DFT results

hexagonal LaSeF(0001)/hexagonal CdSe(10-10) interface | r2SCAN+rVV10 | ideal work of separation 0.728 J/m2 | closest atomic contact across the interface 2.73 Å | potential step due to the interface dipole 0.0660 eV
SnZnCuAgTe$_4$ (No. 82) | r2SCAN+SOC (remark: The undoped crystal's own electrons and holes change the coefficient by 10 μV/K or more up to 10²⁰ per cm³ at 300 K, up to 10²⁰ at 600 K and up to 10²⁰ at 900 K, and the second set's often at heavier doping and lower temperature too. Those values, of which some even have their sign reversed, hang on the overlap, and on giving electrons and holes the same relaxation time. r2SCAN can close a real gap. HSE06 gives these bands a gap of 0.24 eV) | relaxation-time-normalized electrical conductivity of the undoped crystal parallel to the a axis at room temperature 5.6 ×10¹⁸ per Ω m s | relaxation-time-normalized electrical conductivity of the undoped crystal parallel to the a axis at 600 K 8.2 ×10¹⁸ per Ω m s | relaxation-time-normalized electrical conductivity of the undoped crystal parallel to the a axis at 900 K 12 ×10¹⁸ per Ω m s | undoped electrical conductivity over relaxation time along the c axis at room temperature 4.6 ×10¹⁸ per Ω m s | undoped electrical conductivity over relaxation time along the c axis at 600 K 6.2 ×10¹⁸ per Ω m s | undoped electrical conductivity over relaxation time along the c axis at 900 K 8.4 ×10¹⁸ per Ω m s
(001)-oriented Ti$_2$HfO$_6$ surface (No. 12) | r2SCAN+U | anion-site hydrogen adsorption energy ΔE$_{ads}$ 0.38 eV
InZn$_3$Ag$_4$ (No. 71) | r2SCAN | In 5p electron count per atom (filled states) 2.9 | centroid of the occupied In 5p PDOS (E$_F$ = 0) -3.72 eV